Simulation summary

Within r2SCAN0, tetragonal magnesium boron nitride [#123] is found to have a unit cell volume of 73.37 Å³ and a number of atoms in the cell of 7.
monoclinic LiCr2Mo3O12 [#14] was studied in r2SCAN+U, where its unit cell volume equals 1045 Å³ and its number of formula units Z equals 4.
Within r²SCAN, trigonal CaYGeBr [#156] is found to have a unit cell volume of 117.7 Å³, a number of atoms in the cell of 4 and a volume per atom of 29.43 Å³.
Within HSE06, cubic sodium molybdate [#227] is found to have a unit cell volume (Z = 8) of 758.2 Å³.
Sn2Ge3Si3 [Cm] was studied in GFN1-xTB (tight binding), where its unit cell volume equals 401.3 Å³ and its number of formula units Z equals 2.
Within PET-OMAD-S (machine-learned potential), rhombohedral Al2PSb [#160] is found to have a unit cell volume (hexagonal axes) of 293.7 Å³, a number of formula units Z of 3 and a volume per atom of 24.47 Å³.
hexagonal CaAgBi [#194] was studied in AM05, where its unit cell volume equals 158.2 Å³, its number of formula units Z equals 2 and its volume per atom equals 26.37 Å³.
tetragonal SiZr2TiO8 [#115] was studied in PBE, where its unit cell volume equals 128.1 Å³, its number of atoms in the cell equals 12 and its volume per atom equals 10.68 Å³.
hexagonal hafnium carbide [#186] was studied in PBEsol, where its unit cell volume equals 114.5 Å³ and its number of formula units Z equals 4.
chalcopyrite cadmium germanium arsenide was studied in PET-OMat-S (machine-learned potential), where its unit cell volume equals 422.6 Å³ and its number of formula units Z equals 4.
trigonal thallium aluminum molybdate [#164] was studied in r2SCAN+rVV10, where its unit cell volume (Z = 1) equals 192.2 Å³.
orthorhombic HfZrTiN3 [#44] was studied in PBEsol, where its unit cell volume equals 131.0 Å³ and its number of atoms in the cell equals 12.